Computed values

When ordered Hf0.6Ti0.4Se1.8Te0.2 (P3m1) (under an applied pressure of 3 GPa) is calculated with rev-vdW-DF2, the density of states N(E) averaged over approximately E_F ± 0.4 eV is 0.277 states/eV per atom.

When ordered ZnSn0.5Si0.5Sb2 (I-4) is calculated with PET-OMAD-S (machine-learned potential) (remark: without LO-TO splitting), the ω_max(Γ) is 320 1/cm.

We ran r2SCAN on V5Mo3 (P4/mmm) and found that its colour parameter L* is 82, its CIELAB a* is -2, its CIELAB b* is 3 and its C*_ab is 4.

When F6FrNiV (Imma) is calculated with r2SCAN+U, the highest spin moment in any atom-centred sphere is 1.74 μB, the avg. spin splitting (VBM − 1 eV to VBM) is 0.013 eV, the average spin splitting in the lowest 1 eV of unoccupied states is 0.007 eV and the energy by which the best altermagnetic configuration is favored over the best non-altermagnetic one is 0.2 meV per magnetic atom.

When electron carriers in SrCrO4 (strontium chromate) (I41/a) is calculated with HSE06+SOC, the Seebeck coefficient α for a doping density of 1e+18/cm³ at 900 K is -814 uV/K, the Seebeck coefficient α for a doping density of 1e+19/cm³ at 900 K is -615 uV/K, the Seebeck coefficient α for a doping density of 1e+20/cm³ at 900 K is -418 uV/K and the Seebeck coefficient α for a doping density of 1e+21/cm³ at 900 K is -227 uV/K.

When InMn2O5 (Cmcm) is calculated with r2SCAN+U (remark: metallic, and in good metals electrons carry most of the heat), the ratio of bulk to shear moduli (K/G) is 2.49, the longitudinal acoustic velocity is 6.66 km s⁻¹, the shear wave velocity is 3.41 km s⁻¹, the average acoustic velocity is 3.81 km s⁻¹, the Θ_D is 496 K and the minimal lattice thermal conductivity (k_min) is 1.4 W/m·K.

When Fr2LuAgF6 (Fm-3m) is calculated with r2SCAN, the number of 4d electrons per silver atom in filled states is 10, the centroid of the occupied Ag 4d PDOS (E_VBM = 0) is -0.66 eV, the number of 5d electrons per lutetium atom in filled states is 1.1, the centroid of the occupied Lu 5d PDOS (E_VBM = 0) is -4.13 eV, the number of 4f electrons per lutetium atom in filled states is 14 and the centroid of the occupied Lu 4f PDOS (E_VBM = 0) is -1.80 eV.

When the point defect F(S) in monoclinic copper germanium sulfide (4a site (0.38, 0.08, 0.13), most favorable growth conditions for the defect) is calculated with r2SCAN with HSE06 band edges, the formation energy in the -1 charge state with the Fermi level at the valence band maximum is 2.24 eV.

When CaRuY2 (P4/mmm) is calculated with r2SCAN, the first-neighbor distance r(Y–Ru) is 2.93 Å and the minimum Ca–Ca interatomic distance is 3.44 Å.

When C2PSeZr4 (P-6m2) (cell parameters taken from Ti4C2PSe) is calculated with r2SCAN, the B_0 is 383 GPa.

When Co7Ge (Pmm2) is calculated with AM05 (remark: doubtful: it includes the strain energy of another functional's geometry), the ΔH_f is -0.1 eV per atom.

When the AgPPd5 (1 0 0) surface (P4/mmm) (Pd2Ag-terminated, with Pd3P beneath) is calculated with r2SCAN, the work function φ is 4.5 eV.